Calculated properties

At the PBEsol+D3 level, bismuth(III) sulfide (No. 166) shows a unit cell volume (hexagonal axes, 15 atoms) of 367.5 Å³ and a volume per atom of 24.50 Å³.

According to r²SCAN, MoRu3Al2 (P4/mmm) has a cell volume V (6 atoms) of 82.50 Å³.